Simulation summary

CaPtSn2 in Cmcm by DFT (r2SCAN) => ⟨V_Bader⟩(Ca) 14.4 Å³, ⟨V_Bader⟩(Pt) 26.8 Å³, ⟨V_Bader⟩(Sn) 25.6 Å³
orthorhombic FeIr5 in Cmmm by DFT (r2SCAN) => ⟨V_Bader⟩(Fe) 9.1 Å³, ⟨V_Bader⟩(Ir) 14.9 Å³
tetragonal VGaAl2 in I-4m2 by DFT (r2SCAN) => ⟨V_Bader⟩(V) 13.5 Å³, ⟨V_Bader⟩(Ga) 19.7 Å³, ⟨V_Bader⟩(Al) 11.9 Å³
triclinic MgAs2I8 in P-1 by r²SCAN+rVV10 => ⟨V_Bader⟩(Mg) 6.5 Å³, ⟨V_Bader⟩(As) 19.7 Å³, ⟨V_Bader⟩(I) 45.0 Å³
SiTe2 in I-42d by r²SCAN+rVV10 => ⟨V_Bader⟩(Si) 16.2 Å³, ⟨V_Bader⟩(Te) 41.6 Å³
orthorhombic Hf2Co2Sn in Cmmm by DFT (r2SCAN) => ⟨V_Bader⟩(Hf) 14.7 Å³, ⟨V_Bader⟩(Co) 15.5 Å³, ⟨V_Bader⟩(Sn) 26.3 Å³
orthorhombic Ac3NpO7 in Cmcm by r²SCAN+U => ⟨V_Bader⟩(Ac) 22.1 Å³, ⟨V_Bader⟩(Np) 15.8 Å³, ⟨V_Bader⟩(O) 15.9 Å³
triclinic Ta2Ni9Ir in P-1 by DFT (r2SCAN) => ⟨V_Bader⟩(Ta) 12.4 Å³, ⟨V_Bader⟩(Ni) 11.3 Å³, ⟨V_Bader⟩(Ir) 16.7 Å³